Calculated properties

## cubic Cu3As
r2SCAN results
unit cell volume: 876.8 Å³
number of formula units Z: 16

## tetragonal Pb2ZrTiO6 (space group P4mm)
PBE results
unit-cell volume (10 atoms): 140.8 Å³

## orthorhombic CuHgMnO4 (space group Cmcm)
PBE+U results
unit-cell volume (28 atoms): 383.9 Å³

## hexagonal YLuCu2Si2 (space group P-6m2)
PET-OMat-S (machine-learned potential) results
unit cell volume (Z = 2): 216.1 Å³
volume per atom: 18.01 Å³

## La2YCu3O6 (space group C2/m)
SevenNet-l3i5 (machine-learned potential) results
conventional cell volume (Z = 2): 419.1 Å³
volume per atom: 17.46 Å³

## hexagonal Ca4Nb2S9 (space group P63/m)
r2SCAN results
volume of the unit cell (30 atoms): 736.8 Å³

## orthorhombic Cu3PS4 (space group Pmn21)
HSE06 results
cell volume V: 281.6 Å³
number of formula units Z: 2
volume per atom: 17.60 Å³

## trigonal Hg2Ti5N4 (space group P-3m1)
r2SCAN results
unit cell volume (11 atoms): 134.0 Å³

## In5Sb3Te3 (space group Pmm2)
r2SCAN results
volume of the unit cell (11 atoms): 403.8 Å³

## orthorhombic CaSF (space group Cmce)
r2SCAN results
cell volume (24 atoms): 412.8 Å³

## orthorhombic Sc2O3 (space group Pbcn)
SevenNet-0 (machine-learned potential) results
unit-cell volume (20 atoms): 231.1 Å³

## tetragonal AgGa2AsS2 (space group I-4m2)
LDA results
unit cell volume (12 atoms): 254.4 Å³

## monoclinic Mg2TeS (space group Cm)
LDA results
cell volume: 432.6 Å³
number of formula units Z: 4

## tetragonal Ru2PtGa3 (space group P4/mmm)
PBEsol results
unit cell volume: 82.36 Å³
number of atoms in the cell: 6

## rhombohedral Mn4Co5Ga (space group R-3m)
r2SCAN results
unit-cell volume (hexagonal axes, Z = 3): 350.7 Å³

## hexagonal TbBeP (space group P63/mmc)
r2SCAN results
volume of the unit cell: 95.70 Å³
number of atoms in the cell: 6

## tetragonal Ni4InSn6 (space group I-42m)
PET-OMat-S (machine-learned potential) results
unit cell volume (22 atoms): 440.3 Å³

## 1T-NiTe2 (space group P-3m1)
LDA results
unit cell volume (Z = 1): 65.43 Å³

## rhombohedral CoAl5 (space group R-3c)
PET-OMat-S (machine-learned potential) results
cell volume V (hexagonal axes): 524.0 Å³
number of formula units Z: 6
volume per atom: 14.55 Å³

## tetragonal BaGa2 (space group I41/amd)
r2SCAN results
unit-cell volume: 343.2 Å³
number of formula units Z: 4

## monoclinic AlSn2GeC3N (space group Pm)
LDA results
volume of the conventional unit cell: 106.1 Å³
number of formula units Z: 1

## Nb3SnS6Se2 (space group Pm)
optB88-vdW results
cell volume V (12 atoms): 261.9 Å³
volume per atom: 21.82 Å³

## CaWO4 (space group I41/amd)
PBE results
unit cell volume (Z = 4): 372.7 Å³

## monoclinic Cs4Pu3O12 (space group C2/m)
r2SCAN results
unit cell volume (38 atoms): 777.9 Å³